Computed values

Task: estimate the r2SCAN meta-GGA result for KW2O6 [P4/m].
Answer: volume of the unit cell 581.4 Å³, number of formula units Z 5 and volume per atom 12.92 Å³

Task: estimate the DFT (PBEsol) result for PdTaF6 [#225].
Answer: unit-cell volume (Z = 4) 623.1 Å³

Task: estimate the DFT (PBEsol) result for CsK3I4 [Pm-3m].
Answer: unit cell volume (8 atoms) 377.5 Å³

Task: estimate the r²SCANh result for InO [#139].
Answer: unit cell volume 144.2 Å³ and number of atoms in the cell 8